First-principles data

Sc4RuAg in P4/mmm, neutral Ag-on-Sc antisite (next to 4 Ag and 9 Sc), 24-atom cell, from the pure elements by HSE06 (remark: doubtful: it includes the strain energy of another functional's geometry) -> defect formation enthalpy ΔHf 0.12 eV
trigonal Co2HfP2 in P-3m1, neutral N at an interstitial site, vs. pure elements, 30 atoms/cell by HSE06 (remark: doubtful: it includes the strain energy of another functional's geometry) -> defect formation enthalpy ΔHf 1.16 eV
rhombohedral Mo2W3Nb2 in R-3m, neutral W-on-Mo antisite defect, vs. pure elements, 28 atoms/cell by r2SCAN -> defect formation enthalpy ΔHf 0.11 eV
Rh4PtAl5 in P4/mmm, neutral Al vacancy (site 3 of 3), 40-atom cell, from the pure elements by BLYP (remark: doubtful: it includes the strain energy of another functional's geometry) -> defect formation enthalpy ΔHf 1.35 eV
orthorhombic SnCu2Te3 in Imm2, neutral Cu-site vacancy, in the copper-rich limit by r²SCAN+rVV10 -> defect formation enthalpy ΔHf 0.17 eV
MgScHfFe in P4mm, neutral Mg vacancy, 32-atom cell, from the pure elements by HSE06 (remark: doubtful: it includes the strain energy of another functional's geometry) -> defect formation enthalpy ΔHf -0.67 eV
monoclinic ZnLiCl3 in C2/m, neutral Zn-site vacancy, vs. pure elements, 30 atoms/cell by rVV10 -> defect formation enthalpy ΔHf 5.28 eV
quadruple perovskite Al4Mn3YO12, neutral Y-site vacancy, in the yttrium-rich limit by r²SCAN+U -> defect formation enthalpy ΔHf 13.29 eV
Cd5ZnTe6 in Pm, neutral H interstitial, 24-atom cell, from the pure elements by PBEsol -> defect formation enthalpy ΔHf 1.61 eV
trigonal CrMnCsF6 in P312, neutral Mn interstitial, vs. pure elements, 27 atoms/cell by PBEsol -> defect formation enthalpy ΔHf 3.20 eV
N-Nb2O5 in C2/m, neutral O-site vacancy, Wyckoff 4i, x = 0.05, y = 0, z = 0.65, oxygen-rich growth by r2SCAN -> defect formation enthalpy ΔHf 3.15 eV
monoclinic GeGa4Se7 in Pc, neutral Ga-site vacancy (site 1 of 4), vs. pure elements, 48 atoms/cell by r2SCAN -> defect formation enthalpy ΔHf 3.29 eV
HfPt5Si in P4/mmm, neutral Pt vacancy, Pt-rich by r2SCAN -> defect formation enthalpy ΔHf 1.76 eV
orthorhombic GaBa4SbO8 in Cmmm, neutral Ba-site vacancy, under Ba-rich conditions, 4j site with fractional coordinates 0, 0.14, 0.5 by r2SCAN -> defect formation enthalpy ΔHf 8.72 eV
double perovskite IrMgLa2O6, neutral O-site vacancy, in the oxygen-rich limit by PBEsol -> defect formation enthalpy ΔHf 4.03 eV
orthorhombic Ca4NBiSe in Cmcm, neutral Bi-on-Se antisite defect, vs. pure elements, 28 atoms/cell by r2SCAN -> defect formation enthalpy ΔHf 2.54 eV